Simulation summary

We ran DFT-r2SCAN on LiCa7Mg16F48 (P1) and found that its Young's modulus is 82 GPa.

We ran r²SCAN+rVV10 on Sb$_3$O$_4$F (Cc) and found that its m*$_e$ (∥ layers) is 1.2 m_0, its m$_e$* (DOS) is 1.8 m_0, its CB effective density of states at 300 K is 6e+19 cm^-3, its gap to the next-higher conduction band is 0.30 eV, its effective mass of holes is 5.6 m_0 and its in-plane hole effective mass m*$_h$,∥ is 3.8 m_0.

When Ca$_4$MgZnIn$_2$ (R$\bar{3}$m) is calculated with DFT-r2SCAN, the reflectance at 450 nm is 60 %, the reflectance at 550 nm is 59 %, the reflectance at 633 nm is 49 % and the reflectance at 650 nm is 50 %.

When oxygen replacing fluorine (OF) in Ge$_3$F$_8$ (P2$_1$/c) (site 4e at 0.02 0.56 0.36, in the growth that favours it most) is calculated with r²SCAN+rVV10 with HSE06 band edges, the defect formation energy at the valence band maximum (q = 0) is 1.21 eV and the defect formation energy at the valence band maximum (q = -1) is 3.59 eV.